Computed values

| Compound | Space group | Case | Functional | Computed bandgap energy [eV] |
|---|---|---|---|---|
| CoW | P6_3/mmc | - | PBEsol+DMFT | 0.00 |
| ZrVSe2Te2 | P2/m | on the lattice of ZrHfSe2Te2 | revTPSS | 0.00 |